r2SCAN run on SrYPt2 (space group Pmn21, No. 31) finished: mean atoms-in-molecules (AIM) charge on Sr = 1.34 e, mean atoms-in-molecules (AIM) charge on Y = 1.76 e, mean atoms-in-molecules (AIM) charge on Pt = -1.55 e
r2SCAN run on La2Cu4Ga3Si (space group P-4m2, No. 115) finished: ratio of absorption cross-section to particle volume for a small sphere suspended in water at wavelengths of 400 to 700 nm = 21 μm²/μm³, ratio of absorption cross-section to particle volume for a small sphere suspended in water at wavelengths of 700 to 1350 nm = 6.2 μm²/μm³
r2SCAN run on Ca2GaNbO6 (space group C2/m, No. 12), (110) surface, terminated by half a plane of Ga, with O beneath finished: occupied surface-state level above the bulk VBM = 0.16 eV, bulk CBM minus lowest unoccupied surface-state energy = 0.30 eV, isotropic surface stress f (tensile positive) = -0.7 N/m
r2SCAN+U run on RbV2MoO8 (space group P-1) finished: magnetization M = 0.00 μ_B/atom
r2SCAN+U run on BaNiF4 (space group Cmc21) finished: AFM–PM transition temperature TN = 45 K, magnetic ordering temperature in the mean-field approximation = 113 K, asymptotic Curie temperature = -117 K, energy width of the spin-wave spectrum = 29 meV, max. magnon speed = 15 km/s; vs expt.: Néel temperature = 70 K (BaMnF4 type, antiferromagnetic order below this temperature, magnetic susceptibility)
HSE06 run on wurtzite aluminum nitride, (Ca_Al + V_Al) complex (remark: Ca_Al–v_Al(-4) may not be converged; Ca_Al–v_Al can rearrange into a lower defect; shallow levels aren't counted) finished: minimum stable charge = -4 e
r2SCAN with HSE06 band edges run on Zn7P10 (space group Fdd2), Zn vacancy, site 16b at 0.11 0.29 0.67, in the growth that favours it most (remark: further charges may be stable) finished: E_form (EF at midgap) = 1.45 eV
r2SCAN+rVV10 with HSE06 band edges run on Pm-3m SrTiO3(100)/Pm-3m LaAlO3(100), fit 2 finished: VBM of the film relative to the substrate = 0.235 eV, CBM of the film relative to the substrate = -1.30 eV; vs expt.: the interface of SrTiO3 with LaAlO3: valence band offset = 0.35 eV (SrTiO3's edge is the higher, LaAlO3 film grown by molecular beam epitaxy on SrTiO3, core-level photoemission)
r2SCAN+rVV10 run on Cd2AsI (space group Pna21, No. 33) finished: formation energy = -0.35 eV/atom
LDA run on LaGa2Ge2 (space group P-3m1, No. 164), (11-20) surface, film thickness 4.4 Å (remark: doubtful) finished: DOS within ~0.2 eV of EF = 0.357 states/eV per atom
r2SCAN+rVV10 run on PuBr2Cl5 (space group C2/m, No. 12) finished: formation energy relative to the convex hull = 157 meV atom⁻¹, energy of cohesion = 2.88 eV/atom, D_calc = 3.65 g/cc, formation energy E_f calculated with spin–orbit coupling (SOC) = -1.257 eV/atom
r2SCAN run on FeRh2Sn (space group I4/mmm), neutral Fe vacancy, 32-atom cell, from the pure elements finished: formation enthalpy = 0.67 eV